First-principles data

According to r²SCAN, a-Ta67N33 (at.%) (remark: a learned potential made the glass; some cells are partly ordered; this method failed its lab check) has a total thermal conductivity κ_tot at 100 K of 1.50 W m⁻¹ K⁻¹, a total thermal conductivity κ_tot at 150 K of 2.09 W m⁻¹ K⁻¹, a total thermal conductivity κ_tot at 200 K of 2.66 W m⁻¹ K⁻¹, a total thermal conductivity κ_tot at 250 K of 3.23 W m⁻¹ K⁻¹, a total thermal conductivity κ_tot at 400 K of 4.96 W m⁻¹ K⁻¹ and a total thermal conductivity κ_tot at 500 K of 6.14 W m⁻¹ K⁻¹.

At the r²SCAN level, Zr63Ta37 metallic glass (at.%) (remark: a learned potential made the glass; some cells are partly ordered; this method failed its lab check) shows a total thermal conductivity κ_tot at 100 K of 2.24 W m⁻¹ K⁻¹, a total thermal conductivity κ_tot at 150 K of 3.20 W m⁻¹ K⁻¹, a total thermal conductivity κ_tot at 200 K of 4.12 W m⁻¹ K⁻¹, a total thermal conductivity κ_tot at 250 K of 5.05 W m⁻¹ K⁻¹, a total thermal conductivity κ_tot at 400 K of 7.85 W m⁻¹ K⁻¹ and a total thermal conductivity κ_tot at 500 K of 9.75 W m⁻¹ K⁻¹.